First-principles data

Calculations on cubic Mn₂SiO₄ (Fd-3m, #227) with r²SCAN+U yield a largest atomic magnetic moment of 4.22 μB, a saturation magnetic polarisation Js of 0.00 T and a ferromagnetic stabilization energy relative to the lowest competing magnetic order of -76 meV per magnetic atom. In experiments on Mn2SiO4 (tephroite, Pnma), the ordered moment is 2.56 μB (single crystal, for Mn, 20 K, M1 site, antiferromagnetic component, in applied magnetic field, polarized neutron diffraction).
With MN15-L, we obtain for tetragonal Na₂LiInI₄ (I4/mmm, #139) a calculated VBM–CBM gap of 1.88 eV.
Calculations on tetragonal Rh₅PtGa₄ (P4/mmm, #123) with r²SCAN yield a plasma frequency ωp of 4.00 eV, a root mean square (RMS) electron velocity on the Fermi surface of 3.78 ×10⁵ m/s, a figure of merit ρ0λ of 13.8 ×10⁻¹⁶ Ω m², a minimum plasma frequency of 2.49 eV, a max. plasma freq. of 4.57 eV and a resistivity × MFP along the best axis of 10.5 ×10⁻¹⁶ Ω m².
With PBEsol, we obtain for rock-salt SnP (Fm-3m, #225) an enthalpy of formation of -0.07 eV/atom.
Calculations on Ba8V7O22 (C2/m) with r²SCAN+U yield a vibrational Helmholtz energy A_vib at 50 K of 58 meV/atom, a vibrational Helmholtz energy A_vib at 100 K of 56 meV/atom, a vibrational Helmholtz energy A_vib at 200 K of 42 meV/atom, a vibrational Helmholtz energy A_vib at 298 K of 21 meV/atom, a vibrational Helmholtz energy A_vib at 600 K of -82 meV/atom and a vibrational Helmholtz energy A_vib at 1000 K of -274 meV/atom.
Calculations on MgMoPt2 (P4/mmm) with r²SCAN yield a bare Drude plasma energy of 5.82 eV, a smallest eigenvalue of the unscreened plasma frequency tensor of 4.91 eV, a lowest bulk plasmon energy of 11.36 eV, a quasi-static Q_LSPR (−ε1/ε2) at 633 nm of 0.24, an absorptance averaged over the solar spectrum in the opaque limit of 36 % and a fraction of daylight transmitted by a 10-nm-thick film of 19 %.
Calculations on monoclinic CuTi₂O₂(PO₄)₂(10-1) surface (P2₁/c, #14) (terminated by TiO₂ over O) with r²SCAN yield an onset of empty surface states below the bulk CB edge of 0.41 eV and a mean in-plane tensile surface stress of 1.8 N/m.
With r²SCAN, we obtain for the 119Sn Mössbauer effect in orthorhombic Sr₆CaSn₃N₂ (Cmmm, #65) a mean IS (vs. CaSnO₃ or SnO₂) of 1.98 mm/s.